DFT results

1. GaGeF7 [Imma, #74]: a learned potential, harmonic, at constant volume, without any electrons' part, on a structure that the potential relaxed and DFT didn't harmonic heat capacity at 298 K by a learned potential 175.5 J/(mol K)
2. Rb2BaCu [P-3m1, #164]: a learned potential, harmonic, at constant volume, without any electrons' part, on a structure that the potential relaxed and DFT didn't harmonic heat capacity at 298 K by a learned potential 98.8 J/(mol K)
3. Ba3Nb32VO56 [Pm, #6], element: V: a learned potential, harmonic, at constant volume, without any electrons' part, on a structure that the potential relaxed and DFT didn't harmonic heat capacity at 298 K by a learned potential 1748 J/(mol K)
4. KFeO2 [Pna21]: a learned potential, harmonic, at constant volume, on a structure that the potential relaxed and DFT didn't harmonic heat capacity at 298 K by a learned potential 81.6 J/(mol K)
5. AgGeSiTe4 [P2/c, #13]: PET-MAD, harmonic, at constant volume, on a structure that the potential relaxed and DFT didn't harmonic heat capacity at 298 K by a learned potential 165.9 J/(mol K)
6. Mg4HfN4 [Pnnm]: PET-MAD, harmonic, at constant volume, on a structure that the potential relaxed and DFT didn't harmonic heat capacity at 298 K by a learned potential 167.4 J/(mol K)
7. Na3C4S [Immm]: a learned potential, harmonic, at constant volume, on a structure that the potential relaxed and DFT didn't harmonic heat capacity at 298 K by a learned potential 132.8 J/(mol K)
8. RhZn3Sb3 [P2_1/m, #11]: PET-MAD, harmonic, at constant volume, on a structure that the potential relaxed and DFT didn't harmonic heat capacity at 298 K by a learned potential 169.4 J/(mol K)